Calculated properties

Within r2SCAN, Ca6Pb2NH (space group Fm-3m) is found to have a unit cell volume of 960.8 Å³ and a number of atoms in the cell of 40.
silver vanadium sulfide (AgVS2) (space group P6_3/mmc) was studied in PBEsol, where its cell volume equals 131.0 Å³ and its number of atoms in the cell equals 8.
MgInGaTe4 (space group R3m) was studied in r2SCAN, where its unit cell volume (hexagonal axes, 21 atoms) equals 701.0 Å³.
Within r2SCAN+rVV10, the Sc-Ni-Bi compound Sc5Ni2Bi (space group P4/mmm) is found to have a unit cell volume of 157.9 Å³ and a number of atoms in the cell of 8.
holmium cobalt oxide (HoCoO3) (space group Pnma) was studied in PBEsol, where its cell volume V equals 199.0 Å³, its number of formula units Z equals 4 and its volume per atom equals 9.950 Å³.
Within r2SCAN+U, SrFe2O4 (space group P6322) is found to have a cell volume (14 atoms) of 213.4 Å³.
Within r2SCAN, MoNiPd (space group Pmmn) is found to have a unit cell volume (6 atoms) of 80.94 Å³.
iridium cobalt nickel silicide (IrCoNi2Si4) (space group Pm) was studied in PBEsol, where its volume of the conventional unit cell (Z = 1) equals 99.28 Å³.
α-Ta2C (space group P-3m1) was studied in r2SCAN, where its cell volume (Z = 1) equals 41.52 Å³ and its volume per atom equals 13.84 Å³.
Within r2SCAN+rVV10, LiSn2SbTe4 (space group P2/m) is found to have a cell volume of 237.1 Å³ and a number of atoms in the cell of 8.
the Fe-Co-Ni compound FeCo2Ni (space group Pmm2) was studied in PET-OMat-S (machine-learned potential), where its unit cell volume (4 atoms) equals 42.38 Å³.
platinum palladium silicide (Pt2PdSi) (space group Pnma) was studied in r2SCAN, where its unit cell volume equals 235.7 Å³ and its number of formula units Z equals 4.
Within rVV10, the Ti-Ru-Ga compound Ti2Ru3Ga (space group P4/mmm) is found to have a conventional cell volume of 87.91 Å³ and a number of atoms in the cell of 6.
BaWO4-II was studied in r2SCAN+U, where its unit cell volume (48 atoms) equals 713.8 Å³.
Within r2SCAN+rVV10, cadmium cobalt sulfide (CdCoS2) (space group P-4m2) (remark: not the ground state) is found to have a unit cell volume (Z = 1) of 80.37 Å³.
W2S3Se (space group P2/m) was studied in rev-vdW-DF2, where its volume of the unit cell equals 223.7 Å³, its number of formula units Z equals 2 and its volume per atom equals 18.64 Å³.
Within RPBE, tetragonal CsO2 is found to have a unit cell volume (6 atoms) of 165.7 Å³.
hafnium palladium germanide (HfPdGe) (space group P-6m2) was studied in SCAN, where its cell volume equals 49.47 Å³, its number of formula units Z equals 1 and its volume per atom equals 16.49 Å³.
Within PBEsol, magnesium mercury lead sulfide (MgHg2Pb2S5) (space group Imm2) is found to have a unit cell volume (Z = 2) of 561.1 Å³.
Within PBEsol, LiCuClBr (space group P3m1) is found to have a cell volume V of 83.49 Å³, a number of formula units Z of 1 and a volume per atom of 20.87 Å³.
InAl2GaAs2Sb2 (space group P1) was studied in r2SCAN, where its unit cell volume equals 217.7 Å³ and its number of formula units Z equals 1.
Within PET-MAD-S 1.6 (machine-learned potential), SiGe (space group Cmc21) is found to have a cell volume V of 171.3 Å³, a number of formula units Z of 4 and a volume per atom of 21.41 Å³.
Gd2NBr2 (space group P-3m1) was studied in r2SCAN+rVV10, where its cell volume V (Z = 1) equals 115.1 Å³.
Within LDA, C5H5I3GaN (space group P21/c) is found to have a unit cell volume (Z = 4) of 1012 Å³.